First-principles data

* Mg2CoAs2O8 [P-1, No. 2]: PBEsol+DMFT long-time d-shell moment in the paramagnet (maximum over sites) 2.888 μ_B, largest instantaneous d-shell magnetic moment 2.913 μ_B
* ordered W0.5Mo0.5Se2 [P-6m2, No. 187], neutral F_{i}, 24 atoms per supercell: PBEsol+DMFT long-time d-shell moment in the paramagnet (maximum over sites) 0.051 μ_B, largest instantaneous d-shell magnetic moment 1.764 μ_B
* elpasolite Cs2KVF6: PBEsol+DMFT long-time d-shell moment in the paramagnet (maximum over sites) 1.960 μ_B, largest instantaneous d-shell magnetic moment 2.076 μ_B
* MgRh4Zn2Ge [P4/mmm, No. 123]: PBEsol+DMFT long-time d-shell moment in the paramagnet (maximum over sites) 0.034 μ_B, largest instantaneous d-shell magnetic moment 1.083 μ_B, ratio of the quasiparticle effective mass to the band mass 1.117
* NiMnSb2O8 [Cmmm, No. 65]: PBEsol+DMFT long-time d-shell moment in the paramagnet (maximum over sites) 2.983 μ_B, largest instantaneous d-shell magnetic moment 3.148 μ_B
* Ti3Ru2Fe [P4/mmm, No. 123], at 12 gigapascals: PBEsol+DMFT long-time d-shell moment in the paramagnet (maximum over sites) 0.167 μ_B, largest instantaneous d-shell magnetic moment 1.657 μ_B, ratio of the quasiparticle effective mass to the band mass 1.194
* Zr3NiGe2Si2 [Pmm2, No. 25], at 20 gigapascals: PBEsol+DMFT long-time d-shell moment in the paramagnet (maximum over sites) 0.030 μ_B, largest instantaneous d-shell magnetic moment 0.962 μ_B, ratio of the quasiparticle effective mass to the band mass 1.024
* Au4Co3IrTe8 [R-3m, No. 166]: PBEsol+DMFT long-time d-shell moment in the paramagnet (maximum over sites) 0.151 μ_B, largest instantaneous d-shell magnetic moment 1.317 μ_B, ratio of the quasiparticle effective mass to the band mass 1.193